Compound; Symmetry; Method; Result
cubic TaNbCr4; F-43m; r²SCAN; "average QTAIM atomic volume of Ta 15.6 Å3; average QTAIM atomic volume of Nb 14.5 Å3; average QTAIM atomic volume of Cr 13.0 Å3"
orthorhombic Ta5W3; Cmmm; r²SCAN; "average QTAIM atomic volume of Ta 15.6 Å3; average QTAIM atomic volume of W 19.5 Å3"
tetragonal TaRh8; I4/mmm; r²SCAN; "average QTAIM atomic volume of Ta 11.6 Å3; average QTAIM atomic volume of Rh 14.4 Å3"
Ca2IrPtSn4; Amm2; r²SCAN; "average QTAIM atomic volume of Ca 14.1 Å3; average QTAIM atomic volume of Ir 26.4 Å3; average QTAIM atomic volume of Pt 26.7 Å3; average QTAIM atomic volume of Sn 24.9 Å3"
orthorhombic Rb2AlH2F3; Cmmm; r²SCAN; "average QTAIM atomic volume of Rb 26.1 Å3; average QTAIM atomic volume of Al 3.5 Å3; average QTAIM atomic volume of H 14.0 Å3; average QTAIM atomic volume of F 15.0 Å3"
monoclinic Y8C3O2; C2/m; r²SCAN; "average QTAIM atomic volume of Y 18.2 Å3; average QTAIM atomic volume of C 20.4 Å3; average QTAIM atomic volume of O 15.0 Å3"
cubic CoRhAs; F-43m; r²SCAN; "average QTAIM atomic volume of Co 11.7 Å3; average QTAIM atomic volume of Rh 17.0 Å3; average QTAIM atomic volume of As 14.4 Å3"
hexagonal Hf3Ni2Cu3; P-62m; r²SCAN; "average QTAIM atomic volume of Hf 13.8 Å3; average QTAIM atomic volume of Ni 15.8 Å3; average QTAIM atomic volume of Cu 16.6 Å3"